{"formula": "LiBe2BO4", "sg": "Pmn21", "xc": "r2SCAN", "unit cell volume (16 atoms) [Å³]": 111.8}
{"formula": "HfThSi2O8", "sg": "I-4m2", "xc": "PBEsol", "unit cell volume [Å³]": 288.4, "number of formula units Z": 2, "volume per atom [Å³]": 12.02}
{"formula": "WNiCu2", "sg": "Pmc21", "xc": "r2SCAN", "unit cell volume (48 atoms) [Å³]": 593.8, "volume per atom [Å³]": 12.37}
{"formula": "HgZnSe2", "sg": "R3m", "xc": "PBEsol+U", "conventional cell volume (hexagonal axes, 12 atoms) [Å³]": 303.9}
{"formula": "Mn5Si3-type Zr5Si3", "xc": "r²SCANh", "conventional cell volume [Å³]": 307.0, "number of atoms in the cell": 16, "volume per atom [Å³]": 19.19}
{"formula": "BeZn4Se5", "sg": "I-4", "xc": "r2SCAN", "conventional cell volume [Å³]": 429.9, "number of formula units Z": 2}
{"formula": "Pa2Pt4BeSi3", "sg": "P-4m2", "xc": "r2SCAN", "cell volume [Å³]": 167.7, "number of formula units Z": 1}
{"formula": "Mn2B3", "sg": "P63/mmc", "xc": "r2SCAN", "cell volume (Z = 2) [Å³]": 79.06}
{"formula": "CaLa2TiO6", "sg": "R-3", "xc": "r2SCAN", "unit-cell volume (hexagonal axes) [Å³]": 407.7, "number of atoms in the cell": 30}
{"formula": "Mg3ZnO4", "sg": "Pm-3m", "xc": "PET-OMAD-S (machine-learned potential)", "unit cell volume [Å³]": 75.75, "number of formula units Z": 1}
{"formula": "CsYS2", "sg": "R-3m", "xc": "vdW-DF2", "unit cell volume (hexagonal axes) [Å³]": 370.6, "number of formula units Z": 3, "volume per atom [Å³]": 30.88}
{"formula": "Zr2CoRu", "sg": "Fm-3m", "xc": "r2SCAN", "volume of the unit cell (Z = 4) [Å³]": 272.3}